Simulation summary

HSE06+D3(BJ) gives monoclinic Th3Te3H3IBr2 (#8) a volume of 25 Å³/atom.
HSE predicts that rhombohedral CeBaP2 (#166) has a theoretical band gap of 1.0 eV.